DFT results

- MnFeGaO4 in Imma: r2SCAN+U bulk modulus 179 GPa
- GaYZn2 in Amm2: r2SCAN electronic density of states at the Fermi level N(E_F) 0.31 per eV per atom
- K2SnAs2S6 in P-3: r2SCAN+rVV10 occupation n_3p per K atom 6.0, barycentre of the filled part of the K 3p band referenced to the valence band edge E_v -12.96 eV, occupation n_5s per Sn atom 1.2, barycentre of the filled part of the Sn 5s band referenced to the valence band edge E_v -7.91 eV, occupation n_5p per Sn atom 2.0, occupation n_4s per As atom 1.7
- SrC8 in Fddd: r2SCAN average Bader volume of Sr 22.7 Å^3, average Bader volume of C 10.0 Å^3
- Ca5Ni3 in I4/mcm: r2SCAN shear modulus G 17 GPa, tensile modulus 44 GPa
- AgCa5Rh2 in I4/mcm: r2SCAN electronic density of states at the Fermi level N(E_F) 0.48 per eV per atom
- amorphous La2O3, F on O's site, mean over sites, Fermi level at the valence band's top, against F2 molecules and O2 molecules: HSE06 (remark: this method failed its lab check; a learned potential made the glass; the carrier often lies away from the defect) defect formation energy (q = 0) 0.02 eV, defect formation energy (q = -1) 4.28 eV
- Nb5Te2 in I4/mmm, biaxially strained by +2% in the (001) plane, cell otherwise fixed: MS0 near-Fermi-level density of states (DOS, window half-width ≈ 0.2 eV) 0.855 states/eV per atom
- WSSe/ZrS2 heterobilayer: HSE06 with r2SCAN's spin-orbit shift calculated energy gap of the bottom layer 1.981 eV, calculated energy gap of the top layer 1.904 eV
- strontium magnesium diphosphate in P2_1/c, evaluated at temperature T = 600 K: r2SCAN median free path of the heat carriers 7.6 nm, median velocity of the phonons responsible for heat conduction 2.9 km s⁻¹, median phonon lifetime (heat-carrying modes) 2.4 ps
- HfN3Y2 in P-3m1: r2SCAN atomic volume 13.4 A^3/atom
- B4Co11Y3(10-11) surface in P6/mmm, top layer Co, then YCo3B and, on the other side, top layer YCo3B, then Co: r2SCAN average surface energy 2.32 J m-2, isotropic part of the mean tensile surface stress 1.3 N/m